Calculated properties

[PBE] HfCrN2 (P-3m1): volume of the conventional unit cell = 42.64 Å³, number of formula units Z = 1
[r2SCAN] CePtSn (Cmc2₁): unit cell volume (24 atoms) = 573.6 Å³
[r²SCAN+rVV10] KNbCl₆ (C2/c): volume of the conventional unit cell (32 atoms) = 827.2 Å³, volume per atom = 25.85 Å³
[MACE-MPA-0 (machine-learned potential)] Sc (P6/mmm): unit cell volume = 72.51 Å³, number of atoms in the cell = 3
[PBEsol] TiAlGa₂O₆ (R3): cell volume (hexagonal axes, 30 atoms) = 290.8 Å³
[BEEF-vdW] Sc₃VO₄Cl₄ (Fmm2): unit-cell volume = 923.5 Å³, number of formula units Z = 4
[HSE06+D3] Ca₃Al₂Si₃O₁₂ (Ia3̄d): unit cell volume (160 atoms) = 1624 Å³, volume per atom = 10.15 Å³
[LDA] MoOCl₂ (C2/m): unit cell volume (Z = 4) = 285.8 Å³, volume per atom = 17.86 Å³
[r²SCAN+rVV10] Hg₁₀GeTcSe₄S₈ (P1): cell volume = 617.8 Å³, number of formula units Z = 1
[HSE06+D3] Ag2GeTe2Se (Cmc21): conventional cell volume = 669.4 Å³, number of atoms in the cell = 24
[SevenNet-l3i5 (machine-learned potential)] Ca3Pt4Ga2 (C2/m): unit-cell volume = 385.3 Å³, number of atoms in the cell = 18
[r2SCAN] AgC₄PN₄F₂ (Pbcm): volume of the conventional unit cell = 865.0 Å³, number of atoms in the cell = 48, volume per atom = 18.02 Å³